Simulation summary

- Mo₆N₃₉Rb₂Ti₃₀ (P-31m): DFT-r2SCAN total magnetic moment 0.00 μB per formula unit
- KScSe₂ (R-3m): DFT-r2SCAN magnetic moment 0.00 μB/formula unit
- MgO₂V (R-3m): DFT-r2SCAN magnetic moment per formula unit 0.00 μB
- N5S5Cl (C2/c): r²SCAN+D4 total magnetization 0.00 μB per formula unit
- Ag₃Mn₂Pd₃ (I4mm): DFT-PBEsol (remark: another spin order may be lower) magnetic moment 8.78 μB per formula unit
- Cl₂Zr (C2/m): r²SCAN+rVV10 magnetic moment 0.00 μB/formula unit
- Ba₉F₅₃Nb₇ (P1): DFT-r2SCAN total magnetic moment per formula unit 0.00 μB
- CaIrO₆Sr (P-31c): DFT-r2SCAN net moment per formula unit 1.00 μB
- Cl₃Gd₅O₁₀Se₂ (C2/m): DFT-r2SCAN magnetic moment 0.00 μB/formula unit
- hexagonal perovskite Cl₃CoRb: r²SCAN+rVV10 (remark: other calculations of this phase find no net moment) net moment per formula unit 3.0 μB
- MgO₆PbTi₂ (R-3): DFT-r2SCAN total magnetic moment 0.00 μB/formula unit
- BaTaO2F3 (P21): r²SCAN+rVV10 total magnetic moment 0.00 μB/formula unit